Ca3MgTe4 in Pm-3m | HSE06 (remark: doubtful: it includes the strain energy of another functional's geometry) | mixing energy relative to CaTe and MgTe in the Fm-3m structure: 38.48 meV per atom